Simulation summary

- Hf4V2C3S3 [C2/c, #15]: r2SCAN electron occupation of the 5d subshell per hafnium atom 3.0, electron occupation of the 3d subshell per vanadium atom 3.8, centre of gravity of the occupied V 3d states with respect to the Fermi energy -2.50 eV, electron occupation of the 2p subshell per carbon atom 3.4, centre of gravity of the occupied C 2p states with respect to the Fermi energy -4.00 eV, electron occupation of the 3p subshell per sulfur atom 4.6
- amorphous Fe90Ta10: r2SCAN (remark: a learned potential made the glass; this method failed its lab check) phonon thermal conductivity at room temperature 0.78 W/m·K
- double perovskite Ba2MgMoO6, substitutional Dy on the Ba site, in the growth that favours it most: r2SCAN with HSE06 band edges (remark: further charges may be stable) E_form at the VBM (q = +1) -1.56 eV, E_form at the VBM (q = 0) 1.14 eV
- La5RuIr2 [Cm, #8]: r2SCAN EFG tensor eigenvalue V_zz for Ru 2.36 ×10²¹ V/m², asymmetry parameter η of the Ru EFG tensor 0.73, Ru quadrupolar coupling magnitude 26.2 MHz, highest zero-field quadrupole resonance frequency of the Ru nuclei 7.26 MHz